First-principles data

| Formula | Space group | System | Method | Remark | Result |
|---|---|---|---|---|---|
| Al (111) on Mg₂V₂O₇ (010) | - | - | r²SCAN+rVV10 with HSE06 band edges | this method failed a lab check: a barrier's change between two metals on one substrate | Ec − EF at the interface 0.519 eV; EF − Ev at the interface 3.70 eV |
| zircon-type hafnium(IV) silicate | - | Geᵢ diffusion, q = 0 | r²SCAN | The lowest form's or the saddle's largest moves, in the smaller cell and then in HSE06, add up to over 0.8 Å, so HSE06's value is less sure | energy barrier for migration along [0 0 1] 0.44 eV; upper bound to the energy barrier for migration in three dimensions 1.35 eV |
| Ta₀.₅₅Si₀.₄₅O₂.₂₇ glass | - | - | r²SCAN with HSE06's shift | a learned potential made the glass | calculated Tauc bandgap Eg 5.023 eV; refractive index at a wavelength of 633 nm 1.799 |
| Sc2S2Te | P-3m1 | - | PET-OMat-S (machine-learned potential) | - | C44 35.85 GPa; polycrystalline Poisson's ratio ν (Hill average) 0.354; longitudinal wave velocity of the polycrystalline aggregate 4.832 km s⁻¹; transverse acoustic velocity vT in polycrystalline form 2.294 km s⁻¹; θD from elastic constants 269.9 K |
| Rh₃AuB | R3̄m, rhombohedral | - | r²SCAN | - | avg. Bader charge (Rh) -0.02 e; avg. Bader charge (Au) -0.20 e; avg. Bader charge (B) 0.26 e |
| sulvanite-type copper tantalum sulfide | - | self-trapped hole (STH) | r²SCAN | no self-trapped carrier was found | E_trap 0.00 eV |
| BaCu₂Au₃ | P6/mmm, hexagonal | - | r²SCAN | - | Re εr at 633 nm wavelength -7.1; ε2 at 633 nm 7.5 |
| stannic selenide | R3̄m, rhombohedral | (011̄8) surface plane, top layer Se (out of SnSe₂), then SnSe (out of SnSe₂) and SnSe₂ | r²SCAN+rVV10 | - | average surface stress (fxx + fyy)/2 (positive in tension) 0.4 N/m |